* Al3Ga2P2Sb3 in Cm, #8: HSE06 calculated band gap 0.96 eV
* Mn2Tl3RbCl9 in P-3m1, #164: HSE06 calculated band gap 0.00 eV
* NaGaOS in Pmc21: HSE06 calculated band gap 4.07 eV
* ScBiO4 in Cmmm: HSE06 calculated band gap 1.93 eV
* Ba2MnTe3 in Pnma: HSE06 calculated band gap 2.03 eV
* Ba2SrTe3 in Immm: HSE06 calculated band gap 2.33 eV
* TaMnO4 in P2/c, #13: r²SCAN calculated band gap 1.08 eV
* Mg2Sr3As4 in C2/m, #12: HSE06 calculated band gap 0.07 eV
* Y4Se3STe2 in C2, #5: RS-DDH calculated band gap 2.43 eV
* CdPH in Ama2, #40: HSE06 calculated band gap 0.79 eV
* RaGa(BO3)F2 in P63/m: HSE06 calculated band gap 6.86 eV
* orthorhombic yttrium monoaluminate, (100)-plane biaxial strain: +3%: LMBJ calculated band gap 6.51 eV
* Mn3Si2Se6 in P-31c, #163: HSE06 calculated band gap 2.18 eV
* C24H16F4I2N2 in P-1, #2, +1.2% [010] uniaxial strain: HSE06+D3(BJ) calculated band gap 4.18 eV
* SrPb2Te3 in P-3m1: PBEsol calculated band gap 1.12 eV
* Ba4Nb1.75Ta0.25O9 in P6_3/m, #176, randomly mixed alloy: HSE06 calculated band gap 5.19 eV
* IrTlRbCl6 in P312, #149: HSE06 calculated band gap 0.72 eV
* Hf2ON2 in P1, #1: HSE06 calculated band gap 3.16 eV
* Mg2V3O8 in C2/m: HSE06 calculated band gap 2.33 eV
* K4Sr3BiC4O12SF3 in Pmm2, #25: rev-vdW-DF2 calculated band gap 1.93 eV
* GaPSe4 in P-42c, #112: r²SCAN+rVV10 calculated band gap 1.68 eV
* LiInP2Se6 in C2: r²SCAN+rVV10 calculated band gap 1.55 eV
* InYSe2 in R-3m, #166, start: r²SCAN: GW (G₀W₀@r²SCAN) calculated band gap 1.67 eV
* K2ZrN6H12 in R-3c, #167: HSE06 calculated band gap 4.63 eV
* C14H14CoN2O8 in P-1, #2: HSE06 calculated band gap 2.54 eV
* GeSi2N4 in P-3, #147: r²SCAN calculated band gap 4.18 eV
* Cu2MgCaAs2 in P-3m1, #164: r²SCAN calculated band gap 0.00 eV
* Sr4S3 in R-3m, #166: HSE06 calculated band gap 0.00 eV
* Ta2V0.25Cr0.75O6 in P4_2/mnm, #136, randomly mixed alloy: HSE06 calculated band gap 1.33 eV
* WIn2Ba3O9 in P-3m1, #164: HSE06 calculated band gap 3.84 eV
* monoclinic zinc diarsenide: revPBE+D3 calculated band gap 0.38 eV [experiment: band gap 0.92 eV]
* Ni4TaNb4Sb3O24 in Cmm2: r²SCAN+U calculated band gap 2.92 eV